Calculated properties

[HSE12s] SrSn2Sb2 in R-3m: calculated band gap = 0.00 eV
[r2SCAN shifted to the HSE06 gap] Ba3CaSb2O9 in P-3m1: refractive index at 589 nm (across c) = 2.00, refractive index at 589 nm (along c) = 2.01